Cu$_4$FeS$_4$ (space group I$\bar{4}$2m, #121) by the RPA on a reaction (on r2SCAN's orbitals, with some energies from r2SCAN) (remark: from its rivals) -> V$_{avg}$ (RPA, vs. Li, lower cutoff 0.05 V) 1.56 V